crystal, space group, functional, result
NiLa4Se3, P2/c, r²SCAN+rVV10, La 5d orbital occupancy per atom 2.1; band center ε_5d − EF of occupied La states -2.52 eV; La 4f orbital occupancy per atom 0.2; band center ε_4f − EF of occupied La states -2.25 eV; Ni 3d orbital occupancy per atom 8.8; band center ε_3d − EF of occupied Ni states -1.98 eV
SnRhU, P-62m, r²SCAN, nearest-neighbour bond length d(Rh–Sn) 2.76 Å; nearest-neighbour bond length d(U–Rh) 3.01 Å
V7Cu2S12, P-1, HSE, computed band gap Eg 0.00 eV
BiMnK, P4/nmm, r²SCAN+rVV10, energy above the hull (EAH) 0.0 meV per atom; cohesive energy (E_coh) 2.71 eV atom⁻¹; calculated density 5.48 g cm⁻³; formation energy with SOC -0.372 eV atom⁻¹